Crystal & Space group & Theory & Remark & Result \\
\hline
(112)-oriented ZrRhCu$_2$ surface & I4/mmm, No. 139 & the study of adsorption in HSE06 (starting from r2SCAN's structures) & - & H adsorption energy (HSE06) -0.754 eV \\
(010)-oriented Rh$_6$ZnIn$_5$ surface & Cmmm, No. 65 & the study of adsorption in HSE06 (starting from r2SCAN's structures) & - & H adsorption energy (HSE06) -0.47 eV; E$_{ads}$ of CO (HSE06) -1.941 eV; HSE06-calculated ΔE_H* − ΔE_CO* 1.47 eV \\
(001)-oriented Zr$_2$AlSi$_3$ surface & Amm2, No. 38 & the study of adsorption in HSE06 (starting from r2SCAN's structures) & on one of two sides that nearly tie & H adsorption energy (HSE06) 0.03 eV \\